Simulation summary

strontium platinum oxide (Sr4PtO6) [No. 167], positive charge carriers (holes) / r2SCAN+SOC (remark: The holes are so heavy that they may hop rather than move in bands, which the calculation assumes) / Seebeck coefficient S at T = 600 K and doping concentration 1e+18 cm⁻³ 792 μV/K / Seebeck coefficient S at T = 600 K and doping concentration 1e+19 cm⁻³ 594 μV/K / Seebeck coefficient S at T = 600 K and doping concentration 1e+20 cm⁻³ 395 μV/K / Seebeck coefficient S at T = 600 K and doping concentration 1e+21 cm⁻³ 193 μV/K
B2Ba2MgO6 [No. 166] / r²SCAN / shortest B–O distance 1.39 angstrom / shortest Mg–O distance 2.12 angstrom / shortest Ba–O distance 2.74 angstrom